Computed values

HgAg (space group Pnma, No. 62) by r²SCAN => cell volume V 158.6 Å³, number of atoms in the cell 8, volume per atom 19.82 Å³
NbTaS5 (space group P2/m, No. 10) by GGA-PBEsol => cell volume V (14 atoms) 358.3 Å³
La5B4N9 (space group Pbcm, No. 57) by r²SCAN => cell volume V (72 atoms) 954.0 Å³
TaNiCo8Nb2 (space group P3m1, No. 156) by GGA-PBEsol => cell volume V (12 atoms) 140.8 Å³
HgCdTe2 (space group P3m1, No. 156) by PET-OMat-S (machine-learned potential) => cell volume V (8 atoms) 293.5 Å³
Bi3S4 (space group C2/m) by SCAN+rVV10 => cell volume V 365.1 Å³, number of formula units Z 2, volume per atom 26.08 Å³
SrV(PO4)2 (space group P-1) by r2SCAN+U => cell volume V (Z = 2) 322.6 Å³, volume per atom 13.44 Å³
TiCu5 (space group Cmmm) by HISS => cell volume V (Z = 2) 152.4 Å³